First-principles data

rubidium potassium chromium bromide Rb₃K₃CrBr₈ (C2/m) | r²SCAN+U+rVV10 | Cr magnetic moment: 3.62 Bohr magnetons
lithium cerium protactinium selenide Li₄Ce₃PaSe₈ (R3̄m) | r²SCAN | Ce magnetic moment: 1.08 Bohr magnetons | Pa magnetic moment: 1.24 Bohr magnetons